First-principles data

crystal & space group & system & method & remark & result \\
\hline
Ni$_{2}$P$_{2}$Y & I4/mmm, tetragonal & - & DFT-r2SCAN & - & incompressibility 156 GPa \\
FLa$_{4}$NO$_{4}$ & P2/m, monoclinic & - & DFT-r2SCAN & - & incompressibility 107 GPa \\
TaWNb2Si4Sb4 & I4mm & - & vdW-DF2 & - & theoretical band-gap energy 0.00 eV \\
Ag2SnSe2S & Cmc21 & holes & r2SCAN with spin–orbit coupling & The undoped crystal's own electrons and holes change the coefficient by 10 μV/K or more up to 10¹⁸ per cm³ at 300 K, up to 10¹⁹ at 600 K and up to 10²⁰ at 900 K, and the second set's often at heavier doping and lower temperature too. Those values, of which some even have their sign reversed, hang on the gap, and on giving electrons and holes the same relaxation time. r2SCAN usually makes a gap too narrow. HSE06 gives these bands a gap of 0.80 eV & absolute Seebeck coefficient S(T = 300 K) at doping level N = 1e+18 cm⁻³ 531 uV/K; absolute Seebeck coefficient S(T = 300 K) at doping level N = 1e+19 cm⁻³ 386 uV/K; absolute Seebeck coefficient S(T = 300 K) at doping level N = 1e+20 cm⁻³ 200 uV/K; absolute Seebeck coefficient S(T = 300 K) at doping level N = 1e+21 cm⁻³ 73 uV/K \\